Simulation summary

AgAuGa2Se4 in I-4, +2.25% uniaxial strain along [100] | DFT (PBEsol) | computed energy band gap 0.00 eV
Fe<sub>3</sub>Ni in P6<sub>3</sub>/mmc, hexagonal | HSE06 hybrid DFT (remark: not the ground state) | computed energy band gap 0.00 eV